Calculated properties

At the r²SCAN shifted to the HSE06 gap level, Ga(SO4)F (C2/c, No. 15) shows a direct absorption onset at α = 1 μm⁻¹ of 7.25 eV, a theoretical absorption threshold measured from the band-gap energy of 1.00 eV, a direct absorption onset at α = 10 μm⁻¹ of 8.16 eV, a direct optical absorption coefficient α at λ = 589 nm of 0.00 per μm and a theoretical maximum power conversion efficiency of a 0.5 μm thick solar cell from direct absorption of 0.0 %.
According to r²SCAN+rVV10 shifted to the HSE06 gap, CsCeCdS3 (Cmcm, No. 63) has a direct absorption onset at α = 1 μm⁻¹ of 3.48 eV, a theoretical absorption threshold measured from the band-gap energy of 0.03 eV, a direct absorption onset at α = 10 μm⁻¹ of 5.55 eV, a direct optical absorption coefficient α at λ = 589 nm of 0.00 per μm and a theoretical maximum power conversion efficiency of a 0.5 μm thick solar cell from direct absorption of 0.4 %.
At the r²SCAN shifted to the HSE06 gap level, NaCuCl2 (Pnma, No. 62) shows a direct absorption onset at α = 1 μm⁻¹ of 4.93 eV, a theoretical absorption threshold measured from the band-gap energy of 0.66 eV, a direct absorption onset at α = 10 μm⁻¹ of 5.64 eV, a direct optical absorption coefficient α at λ = 589 nm of 0.00 per μm and a theoretical maximum power conversion efficiency of a 0.5 μm thick solar cell from direct absorption of 0.0 %.
At the r²SCAN shifted to the HSE06 gap level, CsBaF3 (C2/c) shows a direct absorption onset at α = 1 μm⁻¹ of 8.04 eV, a theoretical absorption threshold measured from the band-gap energy of 0.46 eV, a direct absorption onset at α = 10 μm⁻¹ of 9.07 eV, a direct optical absorption coefficient α at λ = 589 nm of 0.00 per μm and a theoretical maximum power conversion efficiency of a 0.5 μm thick solar cell from direct absorption of 0.0 %.
At the r²SCAN shifted to the HSE06 gap + spin-orbit coupling level, Cs2BiWO4(PO4) (Ibca) shows a direct absorption onset at α = 1 μm⁻¹ of 4.82 eV, a theoretical absorption threshold measured from the band-gap energy of 0.11 eV, a direct absorption onset at α = 10 μm⁻¹ of 4.88 eV, a direct optical absorption coefficient α at λ = 589 nm of 0.00 per μm and a theoretical maximum power conversion efficiency of a 0.5 μm thick solar cell from direct absorption of 0.0 %.
At the r²SCAN shifted to the HSE06 gap + spin-orbit coupling level, Li2AgBiBr6 (C2, No. 5) shows a direct absorption onset at α = 1 μm⁻¹ of 2.83 eV, a theoretical absorption threshold measured from the band-gap energy of 0.05 eV, a direct absorption onset at α = 10 μm⁻¹ of 2.89 eV, a direct optical absorption coefficient α at λ = 589 nm of 0.00 per μm and a theoretical maximum power conversion efficiency of a 0.5 μm thick solar cell from direct absorption of 6.6 %.
According to r²SCAN shifted to the HSE06 gap, Y2CuB4O10 (P21/c, No. 14) has a direct absorption onset at α = 1 μm⁻¹ of 3.96 eV, a theoretical absorption threshold measured from the band-gap energy of 0.13 eV, a direct absorption onset at α = 10 μm⁻¹ of 5.02 eV, a direct optical absorption coefficient α at λ = 589 nm of 0.00 per μm and a theoretical maximum power conversion efficiency of a 0.5 μm thick solar cell from direct absorption of 0.0 %.
According to r²SCAN shifted to the HSE06 gap + spin-orbit coupling, bismuth triborate (BiB3O6) (Pca21, No. 29) has a direct absorption onset at α = 1 μm⁻¹ of 4.43 eV, a theoretical absorption threshold measured from the band-gap energy of 0.11 eV, a direct absorption onset at α = 10 μm⁻¹ of 4.58 eV, a direct optical absorption coefficient α at λ = 589 nm of 0.00 per μm and a theoretical maximum power conversion efficiency of a 0.5 μm thick solar cell from direct absorption of 0.0 %.
According to r²SCAN+rVV10 shifted to the HSE06 gap, CH7CuN9 (C2/c, No. 15) has a direct absorption onset at α = 1 μm⁻¹ of 3.30 eV, a theoretical absorption threshold measured from the band-gap energy of 0.10 eV, a direct optical absorption coefficient α at λ = 589 nm of 0.00 per μm and a theoretical maximum power conversion efficiency of a 0.5 μm thick solar cell from direct absorption of 1.9 %.
According to r²SCAN shifted to the HSE06 gap, MgIn2F8 (C2/m, No. 12) has a direct absorption onset at α = 1 μm⁻¹ of 6.50 eV, a theoretical absorption threshold measured from the band-gap energy of 0.08 eV, a direct absorption onset at α = 10 μm⁻¹ of 7.50 eV, a direct optical absorption coefficient α at λ = 589 nm of 0.00 per μm and a theoretical maximum power conversion efficiency of a 0.5 μm thick solar cell from direct absorption of 0.0 %.
At the r²SCAN+U shifted to the HSE06 gap level, BaSr2VF8 (P2/m, No. 10) shows a direct absorption onset at α = 1 μm⁻¹ of 5.87 eV, a theoretical absorption threshold measured from the band-gap energy of 2.36 eV, a direct absorption onset at α = 10 μm⁻¹ of 9.17 eV, a direct optical absorption coefficient α at λ = 589 nm of 0.00 per μm and a theoretical maximum power conversion efficiency of a 0.5 μm thick solar cell from direct absorption of 0.0 %.
At the r²SCAN shifted to the HSE06 gap level, NaRa4CuO4(CO3)2 (I-42m) shows a direct absorption onset at α = 1 μm⁻¹ of 3.30 eV, a theoretical absorption threshold measured from the band-gap energy of 0.59 eV, a direct absorption onset at α = 10 μm⁻¹ of 3.43 eV, a direct optical absorption coefficient α at λ = 589 nm of 0.00 per μm and a theoretical maximum power conversion efficiency of a 0.5 μm thick solar cell from direct absorption of 1.8 %.